DFT results

[r²SCAN+rVV10] Cu2Bi5K3S10 [#58]: main component Vzz of the EFG tensor at Cu = 6.11 ×10²¹ V/m², asymmetry parameter η of the Cu EFG tensor = 0.06, absolute value of the nuclear quadrupole coupling constant of copper = 32.5 MHz, max. NQR freq. (Cu) = 16.3 MHz